{"formula": "Y6P2Te3Se", "sg": "C2/m", "xc": "r²SCAN+rVV10", "average QTAIM charge of Y [e]": 1.71, "average QTAIM charge of P [e]": -2.17, "average QTAIM charge of Te [e]": -1.43, "average QTAIM charge of Se [e]": -1.63}